In2Al3BiSb4 (R3m), wavelength: 980, thickness: 1000, diameter: 20, bias: 1, gap: HSE06, bands: hse06
functional: a photodiode's simulation (drift-diffusion, with HSE06's gap and carriers and r2SCAN's spectrum)
photodiode 3 dB bandwidth: 47.67 GHz
QE (λ = 980 nm): 86 %
η × f_3dB: 41.09 GHz
saturation current density J_sat: 4175.4 A/cm²